Rb2HfS3 (#62)
functional: DD-RSH-CAM
calculated Eg (DD-RSH-CAM): 4.07 eV